First-principles data

crystal & space group & method & net magnetic moment [μB per formula unit] \\
\hline
FeCr(BO$_3$)$_2$ & R$\bar{3}$ & r²SCAN & 2.0 \\
KCuTiSe$_3$ & Cmcm & HSE & 0.00 \\